Simulation summary

When IrW3O8 (space group Immm) is calculated with TM, the unit-cell volume (Z = 2) is 270.8 Å³.

When HfMoN (space group Pm) is calculated with r2SCAN, the unit-cell volume (12 atoms) is 162.3 Å³.

We ran r2SCAN+rVV10 on RbNaIn2Te4 (space group P4/mcc) and found that its volume of the unit cell is 531.4 Å³, its number of formula units Z is 2 and its volume per atom is 33.21 Å³.

When LiZnGa (space group Cmcm) is calculated with r2SCAN, the cell volume (Z = 4) is 178.4 Å³ and the volume per atom is 14.87 Å³.

When AgPb2Sn2 (space group Ccc2) is calculated with PET-OMAD-S (machine-learned potential), the unit cell volume is 532.1 Å³ and the number of atoms in the cell is 20.

When TaWMo2 (space group P2/m) is calculated with EAM (force field), the volume of the conventional unit cell is 64.90 Å³ and the number of formula units Z is 1.

We ran r2SCAN+rVV10 on Rb2K2HgBi2 (space group R-3m) and found that its unit cell volume (hexagonal axes, Z = 3) is 995.0 Å³.

We ran PBE on LiAgSn2 (space group P-3m1) and found that its cell volume (Z = 1) is 93.47 Å³.

We ran rVV10 on TeO3 (tellurium trioxide) (space group C2/m) and found that its cell volume V (16 atoms) is 227.9 Å³.

We ran r2SCAN on antifluorite dimagnesium carbide and found that its unit cell volume (Z = 4) is 158.8 Å³.

When TaV3C4 (space group Pm-3m) is calculated with PET-MAD-S 1.6 (machine-learned potential), the cell volume V (Z = 1) is 77.06 Å³.

We ran r2SCAN on BeHg2Zn2Se5 (space group I-4m2) and found that its conventional cell volume (20 atoms) is 479.6 Å³.

We ran MACE-MPA-0 (machine-learned potential) on Ti4AgCu (space group P4/mmm) and found that its volume of the unit cell is 97.73 Å³, its number of formula units Z is 1 and its volume per atom is 16.29 Å³.

When WCrS2Se2 (space group P3m1) is calculated with vdW-DF-cx, the unit cell volume is 109.3 Å³ and the number of atoms in the cell is 6.

We ran PET-OMAD-S (machine-learned potential) on AgGaTe2 (space group R3m) and found that its volume of the conventional unit cell (hexagonal axes, Z = 3) is 367.8 Å³.

When Zr2CO (space group P4/mmm) is calculated with AM05, the volume of the conventional unit cell (Z = 1) is 48.73 Å³.

When CdSnSeTe (space group R3m) is calculated with WC, the cell volume V (hexagonal axes, Z = 3) is 325.9 Å³.

When Rb2AuNbS4 (space group Fddd) is calculated with r2SCAN+rVV10, the volume of the conventional unit cell (64 atoms) is 1820 Å³.

When Ga2B3N4As (space group R3m) is calculated with PBE+D3(BJ), the conventional cell volume (hexagonal axes, 30 atoms) is 283.9 Å³.

We ran r2SCAN+U on Ca8La8Mn7Fe8GeO48 (space group P1) and found that its cell volume V is 904.8 Å³ and its number of formula units Z is 1.

We ran LDA on MgGe2Sn3O6 (space group P4mm) and found that its cell volume V (Z = 1) is 187.6 Å³.

We ran LDA on ScInAl2As4 (space group P3m1) and found that its cell volume V is 397.4 Å³, its number of formula units Z is 2 and its volume per atom is 24.83 Å³.

When MgHf2RhPd2Sb3 (space group P3m1) is calculated with r2SCAN, the cell volume V (9 atoms) is 188.0 Å³.

When Ba2PdZn3 (space group Fmmm) is calculated with r2SCAN, the volume of the conventional unit cell is 1315 Å³ and the number of atoms in the cell is 48.

We ran r2SCAN on CdS (cadmium sulphide) (space group Pmmn) and found that its unit cell volume is 332.6 Å³ and its number of atoms in the cell is 12.

We ran PBE on Cu2In2STe3 (space group C2) and found that its unit cell volume is 456.5 Å³ and its number of formula units Z is 2.

When cubic boron arsenide is calculated with optB88-vdW, the volume of the conventional unit cell (Z = 4) is 112.0 Å³ and the volume per atom is 14.00 Å³.

When FeTiF6 (space group P-1) is calculated with r2SCAN+U, the unit-cell volume is 107.6 Å³ and the number of formula units Z is 1.

When Bi2Sb4Se2Te7 (space group Cm) is calculated with SevenNet-0+D3(BJ) (machine-learned potential), the cell volume (Z = 2) is 927.3 Å³.

We ran r2SCAN on SrPd2GeP (space group I4mm) and found that its unit cell volume is 187.1 Å³ and its number of atoms in the cell is 10.

We ran r2SCAN+U+rVV10 on RbCrCl3 (space group P-1) and found that its unit cell volume is 259.4 Å³ and its number of formula units Z is 2.

We ran r2SCAN on BaLaSc2O6 (space group Fm-3m) and found that its unit-cell volume (40 atoms) is 554.6 Å³.